Computed values

Task: estimate the MACE-MPA-0 (machine-learned potential) result for tin diselenide (SnSe2) (Fdd2).
Answer: unit cell volume (72 atoms) 2619 Å³ and volume per atom 36.37 Å³

Q: What does PBEsol give for BaGdSi4 (Immm)?
A: The unit cell volume (12 atoms) is 261.0 Å³.

Task: estimate the PBEsol result for Lu2O2Cl5 (Cmmm).
Answer: unit cell volume 432.6 Å³, number of atoms in the cell 18 and volume per atom 24.03 Å³

Q: What does PET-OMat-S (machine-learned potential) give for CoPdGe2 (P21)?
A: The unit cell volume (Z = 2) is 114.6 Å³.